Na4Cd3MoO8 (space group R-3m) by DFT-r2SCAN -> average QTAIM charge of Na 0.87 e, average QTAIM charge of Cd 1.24 e, average QTAIM charge of Mo 2.81 e, average QTAIM charge of O -1.25 e
FeTeS (space group Pmn2₁, no. 31) by DFT-r2SCAN -> average QTAIM charge of Fe 0.52 e, average QTAIM charge of Te 0.18 e, average QTAIM charge of S -0.70 e
C₁₁H₁₂Cl₂N₂S₂ (space group Fdd2, no. 43) by r2SCAN+rVV10 -> average QTAIM charge of C 0.13 e, average QTAIM charge of H 0.20 e, average QTAIM charge of N -1.38 e, average QTAIM charge of S 0.24 e, average QTAIM charge of Cl -0.78 e
CaPd₂Al₂ (space group I4/mmm, no. 139) by DFT-r2SCAN -> average QTAIM charge of Ca 1.43 e, average QTAIM charge of Pd -2.35 e, average QTAIM charge of Al 1.64 e
Y₃Ir₂Al₉ (space group Immm, no. 71) by DFT-r2SCAN -> average QTAIM charge of Y 1.56 e, average QTAIM charge of Ir -4.40 e, average QTAIM charge of Al 0.46 e
SrO₂ (strontium peroxide) (space group Immm, no. 71) by DFT-r2SCAN -> average QTAIM charge of Sr 1.63 e, average QTAIM charge of O -0.81 e
Sr2Pd4Sn3Ge (space group P-4m2) by DFT-r2SCAN -> average QTAIM charge of Sr 1.43 e, average QTAIM charge of Pd -0.83 e, average QTAIM charge of Sn 0.20 e, average QTAIM charge of Ge -0.12 e
Hf₄Bi₃Te (space group Pmmn, no. 59) by r2SCAN+rVV10 -> average QTAIM charge of Hf 1.00 e, average QTAIM charge of Bi -0.96 e, average QTAIM charge of Te -1.13 e
SrYAuTe3 (space group P21/m) by r2SCAN+rVV10 -> average QTAIM charge of Sr 1.48 e, average QTAIM charge of Y 1.86 e, average QTAIM charge of Au -0.36 e, average QTAIM charge of Te -0.99 e
KF·2H₂O (space group Pmc2₁, no. 26) by r2SCAN+rVV10 -> average QTAIM charge of K 0.89 e, average QTAIM charge of O -1.28 e, average QTAIM charge of H 0.62 e, average QTAIM charge of F -0.83 e
EuInI₃ (space group Cmcm, no. 63) by r2SCAN+rVV10 -> average QTAIM charge of Eu 1.47 e, average QTAIM charge of In 0.67 e, average QTAIM charge of I -0.71 e
Mg2TaN3 (space group Cmc21) by DFT-r2SCAN -> average QTAIM charge of Mg 1.71 e, average QTAIM charge of Ta 2.46 e, average QTAIM charge of N -1.96 e
Ca3CeTi4O12 (space group Pm) by r2SCAN+U -> average QTAIM charge of Ca 1.61 e, average QTAIM charge of Ce 2.14 e, average QTAIM charge of Ti 2.30 e, average QTAIM charge of O -1.35 e
YPd₄ZnAl₂ (space group R-3m, no. 166) by DFT-r2SCAN -> average QTAIM charge of Y 1.81 e, average QTAIM charge of Pd -1.40 e, average QTAIM charge of Zn 0.47 e, average QTAIM charge of Al 1.67 e
ZrFeP (space group P4/nmm, no. 129) by DFT-r2SCAN -> average QTAIM charge of Zr 1.39 e, average QTAIM charge of Fe 0.26 e, average QTAIM charge of P -1.65 e
La₂Mn₂Ge₂N (space group C2/m, no. 12) by DFT-r2SCAN -> average QTAIM charge of La 1.56 e, average QTAIM charge of Mn 0.61 e, average QTAIM charge of Ge -1.32 e, average QTAIM charge of N -1.70 e
Mn2Pt9Sb (space group P4/mmm) by DFT-r2SCAN -> average QTAIM charge of Mn 1.13 e, average QTAIM charge of Pt -0.37 e, average QTAIM charge of Sb 1.04 e
HgRhF₆ (space group R-3, no. 148) by DFT-r2SCAN -> average QTAIM charge of Hg 1.42 e, average QTAIM charge of Rh 2.04 e, average QTAIM charge of F -0.58 e
PdPtAuIn (space group Pmmm, no. 47) by DFT-r2SCAN -> average QTAIM charge of Pd -0.16 e, average QTAIM charge of Pt -0.53 e, average QTAIM charge of Au -0.31 e, average QTAIM charge of In 1.00 e
Ra₂CuScO₄ (space group P4/mmm, no. 123) by DFT-r2SCAN -> average QTAIM charge of Ra 1.54 e, average QTAIM charge of Cu 0.40 e, average QTAIM charge of Sc 2.07 e, average QTAIM charge of O -1.39 e
BSeF (space group R3m, no. 160) by r2SCAN+rVV10 -> average QTAIM charge of B 1.42 e, average QTAIM charge of Se -0.55 e, average QTAIM charge of F -0.87 e
cubic antiperovskite Ca₃AuN by DFT-r2SCAN -> average QTAIM charge of Ca 1.36 e, average QTAIM charge of Au -2.03 e, average QTAIM charge of N -2.05 e
VAl13 (space group C2/m) by DFT-r2SCAN -> average QTAIM charge of V -0.15 e, average QTAIM charge of Al 0.01 e
C₂₄H₁₂Br₂O₆ (space group P-1, no. 2) by r2SCAN+rVV10 -> average QTAIM charge of C 0.23 e, average QTAIM charge of H 0.13 e, average QTAIM charge of O -1.16 e, average QTAIM charge of Br -0.05 e
Zr₃NiIr₂Zn₂Al (space group Amm2, no. 38) by DFT-r2SCAN -> average QTAIM charge of Zr 1.66 e, average QTAIM charge of Ni -1.60 e, average QTAIM charge of Ir -2.27 e, average QTAIM charge of Zn -0.15 e, average QTAIM charge of Al 1.46 e
CoMnSeO6 (space group C2/c) by r2SCAN+U -> average QTAIM charge of Co 1.55 e, average QTAIM charge of Mn 1.92 e, average QTAIM charge of Se 2.90 e, average QTAIM charge of O -1.06 e
CrTi2S6 (space group C2/m) by r2SCAN+rVV10 -> average QTAIM charge of Cr 1.38 e, average QTAIM charge of Ti 1.84 e, average QTAIM charge of S -0.84 e
Mg₃IrZn₈ (space group R3m, no. 160) by DFT-r2SCAN -> average QTAIM charge of Mg 1.58 e, average QTAIM charge of Ir -1.44 e, average QTAIM charge of Zn -0.41 e
K₄YNp₃Se₈ (space group R-3m, no. 166) by r2SCAN+rVV10 -> average QTAIM charge of K 0.80 e, average QTAIM charge of Y 1.97 e, average QTAIM charge of Np 1.80 e, average QTAIM charge of Se -1.32 e
CoNiCu₂ (space group R3m, no. 160) by DFT-r2SCAN -> average QTAIM charge of Co 0.10 e, average QTAIM charge of Ni -0.08 e, average QTAIM charge of Cu -0.01 e
CaMnZr₂N₄ (space group Cmcm, no. 63) by DFT-r2SCAN -> average QTAIM charge of Ca 1.49 e, average QTAIM charge of Mn 1.14 e, average QTAIM charge of Zr 2.26 e, average QTAIM charge of N -1.79 e
CsLiHfS₃ (space group Cmcm, no. 63) by DFT-r2SCAN -> average QTAIM charge of Cs 0.82 e, average QTAIM charge of Li 0.86 e, average QTAIM charge of Hf 2.27 e, average QTAIM charge of S -1.32 e